Q: What does HSE06 + SOC give for SnCa3F2 [Cmcm]?
A: The Seebeck coefficient at zero doping and T = 900 K is -522 uV/K.

Task: estimate the r²SCAN+U result for CoSr2TeO6 [P-1].
Answer: number of electrons in occupied 3d states per Co atom 7.2, occupied Co 3d band centre relative to the VBM -2.62 eV, number of electrons in occupied 5s states per Te atom 0.7, occupied Te 5s band centre relative to the VBM -9.83 eV, number of electrons in occupied 5p states per Te atom 1.2 and occupied Te 5p band centre relative to the VBM -5.93 eV

Q: What does r²SCAN give for Fe4YLu [F-43m]?
A: The mass density is 8.36 g/cm³, the energy relative to competing phases is 56 meV/atom, the E_coh per atom is 4.52 eV/atom and the DOS(E_F) is 1.14 per eV per atom.

Q: What does r²SCAN+rVV10 give for C5H11CoNO7S [P2_1]?
A: The energy offset ΔE to the next same-spin valence band is 0.00 eV and the depth of the opposite-spin valence-band top below the VBM is 0.37 eV.

Q: What does PET-OMat-S (machine-learned potential) give for Ag3Hf5 [P4/mmm]?
A: The Hill shear modulus is 45.70 GPa, the VRH Young's modulus is 120.2 GPa, the elastic constant C11 is 162.8 GPa, the elastic constant C12 is 65.91 GPa, the elastic constant C13 is 90.50 GPa and the elastic constant C33 is 158.2 GPa.

Task: estimate the r²SCAN result for Co3ZrB2 [R-3m].
Answer: shear modulus μ 152 GPa, Young's modulus (Y) 383 GPa, transverse contraction ratio 0.26, mass density 7.98 g/cm³, incompressibility K 262 GPa and universal elastic anisotropy index 0.20

Task: estimate the r²SCAN result for Pt2Rh3La8 [C2/m].
Answer: density of states at the Fermi energy 0.78 per eV per atom

Task: estimate the r²SCAN + SOC result for holes in CdCl2 [R-3m].
Answer: S (900 K, doping 1e+18 cm⁻³) 894 uV/K, S (900 K, doping 1e+19 cm⁻³) 696 uV/K, S (900 K, doping 1e+20 cm⁻³) 497 uV/K and S (900 K, doping 1e+21 cm⁻³) 299 uV/K

Task: estimate the r²SCAN result for Cu2Pd8Ge [C2/m].
Answer: minimum Pd–Cu interatomic distance 2.53 angstrom and minimum Pd–Ge interatomic distance 2.55 angstrom

Task: estimate the r²SCAN+rVV10 result for Ca5Sb3Br [P6_3/mcm].
Answer: atomic volume 28.5 Å3/atom

Q: What does r²SCAN give for Ni3IrZn4 [Pmmm]?
A: The minimum Ni–Zn interatomic distance is 2.44 angstrom and the minimum Ir–Zn interatomic distance is 2.52 angstrom.

Task: estimate the HSE result for ZnHgMgS3 [Imm2].
Answer: calculated lowest direct band-gap energy E_dir 2.284 eV

Q: What does rVV10 give for Bi2Pb3Te6 [R-3m]?
A: The lowest Γ-point phonon frequency excluding acoustic modes (imaginary reported as negative) is 20.99 cm-1.

Q: What does r²SCAN give for IrRhCr [I4mm]?
A: The maximum spin moment within an atomic sphere is 2.54 μB.

Q: What does r²SCAN with HSE06 band edges give for a fluorine atom occupying an oxygen lattice site (F_{O}) in Au2O3 [Fdd2] (Wyckoff site 8a, x = 0, y = 0, z = 0.06)?
A: The emission bandwidth at 300 K for hole capture by a center of charge 0 is 0.24 eV.

Q: What does r²SCAN+rVV10 give for KSb4F13 [I4/m]?
A: The V_zz at the K nucleus is -1.05 ×10²¹ V/m², the η of the EFG at K is 0.00, the absolute value of the nuclear quadrupole coupling constant of potassium is 1.53 MHz, the highest zero-field quadrupole resonance frequency of the K nuclei is 0.763 MHz, the V_zz at the Sb nucleus is -37.2 ×10²¹ V/m² and the η of the EFG at Sb is 0.14.